DFT results

| formula | symmetry | functional | electron DOS mass mde [m_0] | NC (300 K) [cm⁻³] | energy distance from the lowest conduction band to the next [eV] | hole effective mass [m_0] | DOS effective mass m*_DOS (holes) [m_0] | 300 K effective density of valence-band states NV [cm⁻³] |
|---|---|---|---|---|---|---|---|---|
| Ag2TeS | Cm | r2SCAN+rVV10 | 0.26 | 3.4e+18 | 2.73 | 0.59 | 2.6 | 1e+20 |